First-principles data

1. LiCu$_{2}$Mn$_{6}$Te$_{9}$ (space group Imm2, orthorhombic), double counting: fixed, bands: r2scan, kelvin: 600, wavelength: 5000: r²SCAN+DMFT at 600 K with no U on the anions and a fixed double counting, paramagnetic, from the conductivity under 0.5 eV plasma energy from the DMFT conductivity integrated up to 0.5 eV 2.24 eV